Simulation summary

Tl2Sr2TiNb2O10 (I4/mmm) by PBEsol => volume of the conventional unit cell 474.3 Å³, number of atoms in the cell 34, volume per atom 13.95 Å³
Rb3Mn2F9 (Cm) by r²SCAN+U+rVV10 => volume of the conventional unit cell 450.2 Å³, number of formula units Z 2
Ca2CoZn2 (Immm) by PET-OMat-S (machine-learned potential) => unit-cell volume (10 atoms) 217.5 Å³
orthorhombic IrLa5Si2 (Pnma) by r²SCAN => volume of the conventional unit cell 927.4 Å³, number of atoms in the cell 32